Al2GeSe (I-42d)
functional: HSE06+D3
mean atomic volume: 23 Å³/atom

GaTc2Zr3 (P4/mmm)
functional: r2SCAN meta-GGA
mean atomic volume: 18 Å³/atom

Bi4In2YBa2 (C2/m)
functional: r2SCAN+rVV10
EFG tensor eigenvalue V_zz for Ba: 3.24 ×10²¹ V/m²
η_Q(Ba): 0.74
modulus of the barium nuclear quadrupole coupling e²Qq/h: 18.5 MHz
highest ν_NQR(Ba): 10.1 MHz
EFG tensor eigenvalue V_zz for Y: 4.27 ×10²¹ V/m²
η_Q(Y): 0.06

YDyRb2Te4 (P2/m)
functional: r2SCAN+rVV10
number of 5p electrons per tellurium atom in filled states: 4.8
occupied Te 5p band center relative to the valence band maximum: -1.69 eV